Simulation summary

crystal & symmetry & theory & plasma frequency [eV] & rms Fermi velocity [×10⁵ m/s] & resistivity times mean free path [×10⁻¹⁶ Ω m²] & lowest plasma frequency [eV] & highest plasma frequency [eV] & resistivity times mean free path along best axis [×10⁻¹⁶ Ω m²] \\
\hline
Cu4GaP10 & R3m & r2SCAN meta-GGA & 2.29 & 3.42 & 32.6 & 2.00 & 2.43 & 29.5 \\